Computed values

Calculations on SrCaHf2O6 [Pmc21] with SevenNet-l3i5 (machine-learned potential) yield a ΔE_f of -3.4 eV/atom.